Task: estimate the r²SCAN result for Hf3Sb2O9 [C2, No. 5].
Answer: volume of the unit cell 341.9 Å³, number of atoms in the cell 28 and volume per atom 12.21 Å³

Task: estimate the r²SCAN+rVV10 result for MgCd3S4 [P-43m].
Answer: conventional cell volume 195.0 Å³, number of atoms in the cell 8 and volume per atom 24.37 Å³

Q: What does optB86b-vdW give for IrLi2F [P6_3/mmc, No. 194]?
A: The unit cell volume is 84.80 Å³ and the number of formula units Z is 2.

Task: estimate the revTPSS result for rutile (titanium(IV) oxide).
Answer: conventional cell volume 63.78 Å³ and number of formula units Z 2

Q: What does LDA give for stannite Cu2HgSnSe4 [I-42m]?
A: The cell volume V (16 atoms) is 378.6 Å³.

Task: estimate the r²SCAN+rVV10 result for Au2ZrOSe4 [P21/m].
Answer: unit cell volume 670.1 Å³ and number of formula units Z 4

Q: What does r²SCAN give for double perovskite cesium sodium scandium chloride?
A: The volume of the conventional unit cell is 1157 Å³ and the number of formula units Z is 4.

Q: What does r²SCAN+rVV10 give for beryllium (Be) [P6_3/mmc, No. 194]?
A: The volume of the unit cell is 78.90 Å³ and the number of atoms in the cell is 10.

Q: What does HSE06 give for ordered MgSe0.4S0.4Te0.2 [Cm, No. 8]?
A: The conventional cell volume is 406.7 Å³, the number of atoms in the cell is 20 and the volume per atom is 20.34 Å³.

Task: estimate the PET-OMAD-S (machine-learned potential) result for AlCuW [Imma, No. 74].
Answer: cell volume (12 atoms) 158.7 Å³ and volume per atom 13.23 Å³

Task: estimate the PET-OMat-S (machine-learned potential) result for In2CoSc3 [P4/mmm, No. 123].
Answer: unit-cell volume 120.6 Å³ and number of atoms in the cell 6

Task: estimate the GGA-PBEsol result for ordered ScIn0.5Al0.5O3 [P-6m2, No. 187].
Answer: unit-cell volume (10 atoms) 116.1 Å³

Q: What does LDA give for PdMgF6 [R-3]?
A: The volume of the conventional unit cell (hexagonal axes, Z = 3) is 268.9 Å³.

Task: estimate the r²SCAN+rVV10 result for CdSiBi2 [I-42d, No. 122].
Answer: cell volume 529.3 Å³ and number of formula units Z 4

Q: What does GGA-PBEsol give for Hg5S3Se2 [Cm]?
A: The cell volume V is 535.6 Å³, the number of atoms in the cell is 20 and the volume per atom is 26.78 Å³.

Task: estimate the vdW-DF-cx result for LiAgS [Cmcm].
Answer: conventional cell volume 220.3 Å³ and number of formula units Z 4

Q: What does revPBE+D3 give for hexagonal Mn5Si3 [P6_3/mcm, No. 193]?
A: The unit cell volume (Z = 2) is 176.2 Å³.

Q: What does r²SCAN+rVV10 give for magnesium telluride (MgTe) [P4_2/mnm, No. 136]?
A: The volume of the unit cell (Z = 4) is 278.1 Å³ and the volume per atom is 34.76 Å³.

Q: What does r²SCAN+rVV10 give for Tl3Bi3ZrSe8 [R-3m]?
A: The unit-cell volume (hexagonal axes, 45 atoms) is 1365 Å³.

Q: What does r²SCAN give for Cs2Mo2O7 [P21/c]?
A: The volume of the conventional unit cell (44 atoms) is 851.0 Å³.

Q: What does GGA-PBEsol give for MnTiSb [P4/nmm, No. 129]?
A: The volume of the unit cell (6 atoms) is 99.98 Å³.

Task: estimate the r²SCAN result for Al7Au2Zr3 [R-3m, No. 166].
Answer: cell volume (hexagonal axes) 626.8 Å³ and number of atoms in the cell 36

Q: What does r²SCAN give for MoNbN2 [Pmmn, No. 59]?
A: The conventional cell volume is 82.64 Å³ and the number of formula units Z is 2.

Q: What does r²SCAN give for SnAu2MgO4 [C2/c, No. 15]?
A: The volume of the conventional unit cell is 427.8 Å³ and the number of atoms in the cell is 32.

Task: estimate the GGA-PBE result for Sr2MgWO6 [P4/mcc].
Answer: unit-cell volume (20 atoms) 260.7 Å³

Task: estimate the GGA-PBEsol result for ordered In0.8Al0.2P0.4As0.6 [I-4m2, No. 119].
Answer: conventional cell volume (20 atoms) 518.0 Å³

Task: estimate the GGA-PBEsol result for silver tantalate (AgTaO3) [R-3c, No. 167].
Answer: cell volume V (hexagonal axes) 359.2 Å³ and number of formula units Z 6

Task: estimate the GGA-PBEsol result for Al2CuIr [P4/mmm, No. 123].
Answer: unit cell volume 52.57 Å³ and number of atoms in the cell 4

Q: What does GGA-PBE give for GaPt6Sb [P4/mmm, No. 123]?
A: The unit cell volume (8 atoms) is 129.3 Å³.

Q: What does r²SCAN+rVV10 give for tetraphosphorus octaoxide (P4O8) [C2/c, No. 15]?
A: The cell volume V is 633.6 Å³, the number of formula units Z is 4 and the volume per atom is 13.20 Å³.

Task: estimate the r²SCAN+SOC result for Hf2TiCN2 [I4mm, No. 107].
Answer: conventional cell volume (12 atoms) 135.2 Å³

Task: estimate the r²SCAN result for Nb4TaN5 [Amm2, No. 38].
Answer: unit cell volume 217.1 Å³, number of formula units Z 2 and volume per atom 10.85 Å³